DFT results

When rhombohedral BiMg2ZrO6 (R3) is calculated with r2SCAN and HSE06, the square of the largest thickness-shear coupling factor k is 1.9 %, the maximum effective transverse piezoelectric coefficient e31,f is 0.90 C/m2 and the highest figure of merit for piezoelectric energy harvesting is 4.4 GPa.
When orthorhombic NbOF3 (niobium oxide trifluoride) (P2_12_12_1) is calculated with DFT-r2SCAN, the square of the largest thickness-shear coupling factor k is 7.1 %, the maximum effective transverse piezoelectric coefficient e31,f is 0.51 C/m2 and the highest figure of merit for piezoelectric energy harvesting is 3.7 GPa.
We ran r2SCAN+rVV10 and r2SCAN on ZnCl2 (Pna21) and found that its square of the largest thickness-shear coupling factor k is 6.2 %, its maximum effective transverse piezoelectric coefficient e31,f is 0.22 C/m2 and its highest figure of merit for piezoelectric energy harvesting is 0.99 GPa.
We ran r2SCAN+rVV10 and r2SCAN on hexagonal LiTcO4·3H2O (P6_3mc) and found that its square of the largest thickness-shear coupling factor k is 0.1 %, its maximum effective transverse piezoelectric coefficient e31,f is 0.04 C/m2 and its highest figure of merit for piezoelectric energy harvesting is 0.03 GPa.
We ran DFT-r2SCAN on orthorhombic CaAl4S7 (Pmn2_1) and found that its square of the largest thickness-shear coupling factor k is 10.1 %, its maximum effective transverse piezoelectric coefficient e31,f is 0.33 C/m2 and its highest figure of merit for piezoelectric energy harvesting is 1.4 GPa.
When orthorhombic ordered Hg0.5Zn0.5Te (Pmn2_1) is calculated with r2SCAN+rVV10 and r2SCAN, the square of the largest thickness-shear coupling factor k is 0.5 %, the maximum effective transverse piezoelectric coefficient e31,f is 0.13 C/m2 and the highest figure of merit for piezoelectric energy harvesting is 0.13 GPa.
When rhombohedral CaAl2Sb2O7 (R32) is calculated with DFT-r2SCAN, the square of the largest thickness-shear coupling factor k is 0.4 %, the maximum effective transverse piezoelectric coefficient e31,f is 0.17 C/m2 and the highest figure of merit for piezoelectric energy harvesting is 0.34 GPa.
We ran DFT-r2SCAN on Ag3PO4 (Pmn21) and found that its square of the largest thickness-shear coupling factor k is 21.4 %, its maximum effective transverse piezoelectric coefficient e31,f is 0.97 C/m2 and its highest figure of merit for piezoelectric energy harvesting is 9.8 GPa.
When HgCdS2 (Pna21) is calculated with r2SCAN+rVV10 and r2SCAN, the square of the largest thickness-shear coupling factor k is 7.8 %, the maximum effective transverse piezoelectric coefficient e31,f is 0.68 C/m2 and the highest figure of merit for piezoelectric energy harvesting is 3.7 GPa.